Simulation summary

## NbPt$_{12}$Ti$_{3}$ in P4/mmm
r2SCAN results
plasma frequency: 2.61 eV
rms band velocity at the Fermi level: 2.69 ×10⁵ m/s
ρ$_{0λ}$ product: 23.3 ×10⁻¹⁶ Ω m²
lowest Drude plasma frequency: 2.04 eV
ħω_p (max): 2.85 eV
resistivity scaling figure of merit ρλ for the best axis: 19.5 ×10⁻¹⁶ Ω m²

## HfZr in C2/m
r2SCAN results
plasma frequency: 4.04 eV
rms band velocity at the Fermi level: 4.62 ×10⁵ m/s
ρ$_{0λ}$ product: 14.6 ×10⁻¹⁶ Ω m²
lowest Drude plasma frequency: 3.99 eV
ħω_p (max): 4.14 eV
resistivity scaling figure of merit ρλ for the best axis: 12.8 ×10⁻¹⁶ Ω m²

## LuRh4B4 in I41/acd
r2SCAN results
plasma frequency: 2.31 eV
rms band velocity at the Fermi level: 2.15 ×10⁵ m/s
ρ$_{0λ}$ product: 21.7 ×10⁻¹⁶ Ω m²
lowest Drude plasma frequency: 2.23 eV
ħω_p (max): 2.36 eV
resistivity scaling figure of merit ρλ for the best axis: 21.5 ×10⁻¹⁶ Ω m²

## InNb$_{2}$Ti$_{3}$ in P4/mmm
r2SCAN results
plasma frequency: 3.38 eV
rms band velocity at the Fermi level: 3.48 ×10⁵ m/s
ρ$_{0λ}$ product: 16.0 ×10⁻¹⁶ Ω m²
lowest Drude plasma frequency: 1.84 eV
ħω_p (max): 3.93 eV
resistivity scaling figure of merit ρλ for the best axis: 12.1 ×10⁻¹⁶ Ω m²

## Au$_{4}$Cu$_{5}$Zn in C2/m
r2SCAN results
plasma frequency: 7.63 eV
rms band velocity at the Fermi level: 10.5 ×10⁵ m/s
ρ$_{0λ}$ product: 9.23 ×10⁻¹⁶ Ω m²
lowest Drude plasma frequency: 7.22 eV
ħω_p (max): 8.00 eV
resistivity scaling figure of merit ρλ for the best axis: 8.73 ×10⁻¹⁶ Ω m²

## CrSe$_{3}$V in R$\bar{3}$
r2SCAN results
plasma frequency: 0.62 eV
rms band velocity at the Fermi level: 1.28 ×10⁵ m/s
ρ$_{0λ}$ product: 191 ×10⁻¹⁶ Ω m²
lowest Drude plasma frequency: 0.56 eV
ħω_p (max): 0.72 eV
resistivity scaling figure of merit ρλ for the best axis: 183 ×10⁻¹⁶ Ω m²

## Al$_{4}$Cu$_{3}$GaY$_{2}$ in P$\bar{4}$m2
r2SCAN results
plasma frequency: 5.21 eV
rms band velocity at the Fermi level: 7.11 ×10⁵ m/s
ρ$_{0λ}$ product: 13.9 ×10⁻¹⁶ Ω m²
lowest Drude plasma frequency: 4.26 eV
ħω_p (max): 5.62 eV
resistivity scaling figure of merit ρλ for the best axis: 12.0 ×10⁻¹⁶ Ω m²

## GaNb$_{6}$Rh in Pm$\bar{3}$
r2SCAN results
plasma frequency: 3.27 eV
rms band velocity at the Fermi level: 2.57 ×10⁵ m/s
ρ$_{0λ}$ product: 13.4 ×10⁻¹⁶ Ω m²

## NbNi$_{10}$Y in Pmmm
r2SCAN results
plasma frequency: 3.32 eV
rms band velocity at the Fermi level: 2.61 ×10⁵ m/s
ρ$_{0λ}$ product: 13.0 ×10⁻¹⁶ Ω m²
lowest Drude plasma frequency: 2.67 eV
ħω_p (max): 3.93 eV
resistivity scaling figure of merit ρλ for the best axis: 9.35 ×10⁻¹⁶ Ω m²

## CuLa$_{2}$ in I4/mmm
r2SCAN results
plasma frequency: 4.02 eV
rms band velocity at the Fermi level: 4.26 ×10⁵ m/s
ρ$_{0λ}$ product: 14.3 ×10⁻¹⁶ Ω m²
lowest Drude plasma frequency: 3.21 eV
ħω_p (max): 4.37 eV
resistivity scaling figure of merit ρλ for the best axis: 11.7 ×10⁻¹⁶ Ω m²

## CoPtW in Imm2
r2SCAN results
plasma frequency: 3.61 eV
rms band velocity at the Fermi level: 3.61 ×10⁵ m/s
ρ$_{0λ}$ product: 15.5 ×10⁻¹⁶ Ω m²
lowest Drude plasma frequency: 3.03 eV
ħω_p (max): 4.28 eV
resistivity scaling figure of merit ρλ for the best axis: 10.9 ×10⁻¹⁶ Ω m²

## Ba6Sr2Ir in Immm
r2SCAN results
plasma frequency: 1.95 eV
rms band velocity at the Fermi level: 3.30 ×10⁵ m/s
lowest Drude plasma frequency: 1.85 eV
ħω_p (max): 2.08 eV